Calculated properties

compound, symmetry, system, functional, result
LiLaSn2, Cmcm, "(001) surface, 11.3 Å film", HSE03, density of states within about 0.2 eV of the Fermi energy 0.393 states/eV per atom
lanthanum zinc aluminum silicide LaZnAl2Si, I4mm, -, r²SCAN-L, density of states within about 0.2 eV of the Fermi energy 0.494 states/eV per atom
intermetallic TaZr2, Cmmm, with the lattice vectors of TaNb2, r²SCAN+D3(BJ), density of states within about 0.2 eV of the Fermi energy 1.409 states/eV per atom
D022 Ga3Nb, -, -, BEEF-vdW, density of states within about 0.2 eV of the Fermi energy 0.158 states/eV per atom; ⟨v_F⟩ 3.380 10⁵ m/s; orientationally averaged unscreened plasma frequency 2.249 eV; basal-plane Drude plasma energy ħω_p 2.204 eV; Drude plasma energy ħω_p along the c axis 2.336 eV; ρ_0λ averaged over transport directions 46.03 10⁻¹⁶ Ω m²
intermetallic Fe3PtNi2, Cmmm, "+2.4% shear, axes [001] and [100]", AM05, density of states within about 0.2 eV of the Fermi energy 0.621 states/eV per atom; near-E_F spin polarization -40.84 %; largest local magnetic moment (spin contribution) 2.682 Bohr magnetons
cubic perovskite O3SrTa, -, +3% equibiaxial strain in (110), LDA (VWN), density of states within about 0.2 eV of the Fermi energy 0.239 states/eV per atom
L12 Pt3Sn, -, +0.5% equibiaxial strain in (111), HISS+SOC, density of states within about 0.2 eV of the Fermi energy 0.260 states/eV per atom; ⟨v_F⟩ 2.878 10⁵ m/s; energy relative to the unstrained structure 0.845 meV/atom; direction-averaged in-plane stress σ_ip (positive for tension) 1.665 GPa
lanthanum ruthenium zinc carbide LaRu2Zn2C, P4/mmm, -, mBEEF, density of states within about 0.2 eV of the Fermi energy 0.454 states/eV per atom
ZnIn2, Cmmm, on the lattice of MgIn2, rev-vdW-DF2, density of states within about 0.2 eV of the Fermi energy 0.435 states/eV per atom
hafnium titanium nitride Hf2Ti2N3, C2/m, "(001) slab, 5.1 Å thick film", PBEsol, density of states within about 0.2 eV of the Fermi energy 0.901 states/eV per atom
intermetallic YAgCuIn, F-43m, -, OFR2, density of states within about 0.2 eV of the Fermi energy 0.349 states/eV per atom; ⟨v_F⟩ 7.161 10⁵ m/s
ZrGe, Pnma, "(110) surface, 6.8 Å film", optB86b-vdW, density of states within about 0.2 eV of the Fermi energy 0.691 states/eV per atom